Calculations on AlSnSe$_{2}$ (I4/mcm) with HSE06 + spin-orbit coupling yield an intrinsic Seebeck coefficient along the a axis at 300 K of -35 μV/K, an intrinsic Seebeck coefficient along the a axis at 600 K of -64 μV/K, an intrinsic Seebeck coefficient along the a axis at 900 K of -85 μV/K, a S$_{c}$ (undoped, 300 K) of 7 μV/K, a S$_{c}$ (undoped, 600 K) of 15 μV/K and a S$_{c}$ (undoped, 900 K) of 19 μV/K. Calculations on SrSn3Se4 (Pm) with HSE06 + spin-orbit coupling yield a Seebeck coefficient α (undoped, direction of maximum σ, T = 600 K) of 64 μV/K, a Seebeck coefficient α (undoped, direction of maximum σ, T = 900 K) of 33 μV/K, a 600 K undoped thermopower along the axis of second-highest σ of 82 μV/K, an intrinsic Seebeck coefficient along the least conductive principal axis at 600 K of -715 μV/K and an intrinsic Seebeck coefficient along the least conductive principal axis at 900 K of -490 μV/K.